Calculated properties

FeGaCl6 [P2/c, #13]
functional: r2SCAN+U
net magnetization: 0.0 μB per atom

Sr2Cu2I [R-3m]
functional: DFT (r2SCAN)
net magnetization: 0.0 μB per atom

Cu4HfS3 [P-43m]
functional: hybrid DFT (HSE06)
net magnetization: 0.0 μB per atom

Y2Ir2AlGe3 [Immm, #71]
functional: DFT (r2SCAN)
net magnetization: 0.0 μB per atom

LiRh2SbO6 [P312]
functional: DFT (PBE)
net magnetization: 0.0 μB per atom

double perovskite Ca2MgTeO6
functional: DFT (r2SCAN)
net magnetization: 0.0 μB per atom

CoF3 [C2]
functional: DFT (r2SCAN)
net magnetization: 0.2 μB per atom

MgMnSe2 [P-4m2, #115]
functional: DFT (r2SCAN)
net magnetization: 0.0 μB per atom

RbK2Au3Sb2 [R-3m]
functional: r2SCAN+rVV10
net magnetization: 0.0 μB per atom

Tl2Sn2Te3 [R-3m, #166]
functional: optB86b-vdW
net magnetization: 0.0 μB per atom

Sr2ZrTiO6 [P4/mmm, #123]
functional: DFT (r2SCAN)
net magnetization: 0.0 μB per atom

RhCdH3 [Pm-3m]
functional: DFT (r2SCAN)
net magnetization: 0.0 μB per atom

Na2Ti3Br8 [R3m]
functional: r2SCAN+rVV10
net magnetization: 0.0 μB per atom

W2O3Cl4 [C2/m]
functional: r2SCAN+D4
net magnetization: 0.0 μB per atom

gadolinium oxide bromide [R-3m, #166]
functional: r2SCAN+rVV10
net magnetization: 0.0 μB per atom

MgInGaTe4 [R3m, #160]
functional: r2SCAN+rVV10
net magnetization: 0.0 μB per atom

Sr2HfRuO6 [P4/mmm]
functional: DFT-LDA
net magnetization: 0.0 μB per atom

WSb2O6 [Fmm2, #42]
functional: r2SCAN+D4
net magnetization: 0.0 μB per atom

KNa(OCN)2 [R3m, #160]
functional: DFT (r2SCAN)
net magnetization: 0.0 μB per atom

MgPdBr6 [C2, #5]
functional: r2SCAN+rVV10
net magnetization: 0.0 μB per atom

CsCr(CO3)2 [R-3, #148]
functional: r2SCAN+U
remark: the magnetic order is undecided
net magnetization: 0.3 μB per atom

ScPtSn [P-62c, #190]
functional: DFT (r2SCAN)
net magnetization: 0.0 μB per atom

PaUTc2 [Fm-3m]
functional: DFT (PBE)
net magnetization: 0.4 μB per atom

SbO(OH) [Cmc21, #36]
functional: r2SCAN+D4
net magnetization: 0.0 μB per atom